crystal & symmetry & case & theory & remark & result \\
\hline
Nb2Co4Al3 & P-3m1 & - & PBEsol & - & near-Fermi-level density of states (DOS, window half-width ≈ 0.2 eV) 0.676 states/eV per atom; spin polarisation near the Fermi level 25.17 %; largest on-site spin moment 0.916 μ_B; magnetocrystalline anisotropy energy (positive for an easy axis) -0.023 meV/atom; magnetocrystalline anisotropy energy density (positive for an easy axis) -0.280 MJ/m³; orbital contribution to the magnetic moment of the most magnetic element 0.026 μ_B \\
In2SiTe & I-42d & - & r²SCAN & signs depend on the cell's orientation & SHG tensor component d14 -193 pm/V \\
BaSi6N8 & Imm2 & - & r²SCAN & - & effective LO phonon energy ħω_LO 63 meV \\
La2Ni4CuP3 & P-4m2 & - & r²SCAN & - & electric field gradient (EFG) V_zz at lanthanum nuclei -1.67 ×10²¹ V/m²; EFG asymmetry (La) 0.13; abs(C_Q) for La 8.30 MHz; highest NQR transition frequency for La 1.78 MHz; electric field gradient (EFG) V_zz at copper nuclei 3.47 ×10²¹ V/m²; EFG asymmetry (Cu) 0.00 \\
Cs2TeS2 & Cmc21 & - & r2SCAN+rVV10 & - & minimum optical phonon frequency at q = 0 34 1/cm; top of the phonon spectrum at Γ with the LO–TO correction applied 346 1/cm; average polar-mode frequency ⟨ω⟩ 75 1/cm \\
AcBeSi & P63/mmc & - & r²SCAN & - & shear modulus 63 GPa; Young's modulus E 148 GPa \\
CaMg3SiN4 & I41/a & - & r²SCAN & - & electric field gradient (EFG) V_zz at calcium nuclei 2.91 ×10²¹ V/m²; EFG asymmetry (Ca) 0.92; abs(C_Q) for Ca 2.87 MHz; highest NQR transition frequency for Ca 0.559 MHz; electric field gradient (EFG) V_zz at silicon nuclei -1.35 ×10²¹ V/m²; EFG asymmetry (Si) 0.74 \\
La3MgIn12 & P4/mmm & - & r²SCAN & - & reflectance at 450 nm 73 %; reflectance at 550 nm 75 %; reflectance at 633 nm 76 %; reflectance at 650 nm 76 % \\
Sr2Pt3ZnSn4 & P-4m2 & - & r²SCAN & - & unscreened plasma frequency 4.85 eV; Fermi-surface rms average of v_F 7.19 ×10⁵ m/s; ρλ 15.6 ×10⁻¹⁶ Ω m²; min. plasma freq. 3.82 eV; max. plasma freq. 5.30 eV; ρ_0λ along the best axis 13.1 ×10⁻¹⁶ Ω m² \\
TiNbNi2 & P4/mmm & - & r²SCAN & - & width of the photon-energy range with hyperbolic dispersion 0.00 eV; absorptive part ε_2 of the interband dielectric function averaged from 800 to 2500 nm 41 \\
VW2Cr & P4/mmm & - & r²SCAN & - & electric field gradient (EFG) V_zz at chromium nuclei 0.91 ×10²¹ V/m²; EFG asymmetry (Cr) 0.00; abs(C_Q) for Cr 3.31 MHz; highest NQR transition frequency for Cr 1.65 MHz \\
Ta14WMo & P4/mmm & - & r²SCAN & - & enthalpy of formation 0.0 eV atom⁻¹ \\
YRuRhSn & F-43m & - & r²SCAN & - & σ_abs/V for a small spherical nanoparticle in water at λ = 400–700 nm 12 μm²/μm³; σ_abs/V for a small spherical nanoparticle in water at λ = 700–1350 nm 4.8 μm²/μm³ \\
C8H12N6NiO2S2 & P21/c & - & r2SCAN+rVV10 & - & largest sphere-integrated spin magnetisation 1.67 μ_B; average spin splitting in the highest 1 eV of occupied states 0.019 eV; avg. spin splitting (CBM to CBM + 1 eV) 0.00 eV; energy by which the best altermagnetic configuration is favored over the best non-altermagnetic one 0.0 meV per magnetic atom \\
Sc2CuSn & P4/mmm & - & SevenNet-0 (machine-learned potential) & doubtful: it relaxed to a cell whose proportions differ from the given one's by over 8% & incompressibility 83 GPa \\
SrZn(CO3)2 & R-3 & - & r²SCAN & - & dimensionless Fröhlich coupling strength for electrons 5.18; polaron binding energy for electrons 236 meV; polaron-renormalized electron effective mass 4.3 m0; α_h 9.30; effective LO phonon energy ħω_LO 43 meV \\
Hf2Nb2Al3 & P6/mmm & same cell size and shape as Hf2Zr2Al3 & LDA & - & near-Fermi-level density of states (DOS, window half-width ≈ 0.2 eV) 0.859 states/eV per atom \\
HfTiN2 (10-11) surface & R-3m & N-terminated, with Ti beneath & r²SCAN & - & workfunction 4.3 eV \\
LaAuAl4Ge2 & R-3m & - & r²SCAN & - & magnetic moment 0.0 μB per atom \\
6H-Ba3InIr2O9 & - & - & r²SCAN & - & magnetic moment 0.0 μB per atom \\
pyrochlore dysprosium dititanate & - & - & r²SCAN & - & maximum polar LO phonon wavenumber 723 1/cm \\
indium(II) telluride & R-3m & substitutional I on the Te site, in the growth limit that most favours this defect & r2SCAN+rVV10 with HSE06 band edges & further charges may be stable & formation energy ΔE_f with the Fermi level at the center of the bandgap 0.87 eV \\
A15 Mo3Sn & - & - & r²SCAN & - & atomic volume 17 A^3/atom \\
Cd3Pb3Se2Te4 & Cm & - & MACE-MPA-0 (machine-learned potential) & - & enthalpy of formation -0.4 eV atom⁻¹ \\